First-principles data

formula	space group	case	theory	result
BaCa2Zn	I4/mmm, #139	-	DFT (r2SCAN)	avg. Bader charge (Ba) 0.82 e; avg. Bader charge (Ca) 0.37 e; avg. Bader charge (Zn) -1.56 e
LiInPaCl6	P-31c, #163	-	r2SCAN+rVV10	In 5s PDOS per atom integrated over occupied states 1.9; occupied In 5s band centre relative to the VBM -3.11 eV; In 5p PDOS per atom integrated over occupied states 0.7; Pa 6d PDOS per atom integrated over occupied states 2.1; Pa 5f PDOS per atom integrated over occupied states 1.8; occupied Pa 5f band centre relative to the VBM -1.56 eV
Ga3AlN4	Cm	interstitial H	r2SCAN with HSE06 band edges	(1-/1+) transition level above the valence band 2.78 eV; (1-/1+) transition level below the conduction band 0.95 eV
NaLiCd3O4	Cm	-	hybrid DFT (HSE06)	lowest zone-center optical phonon frequency (negative if imaginary) 55.52 cm-1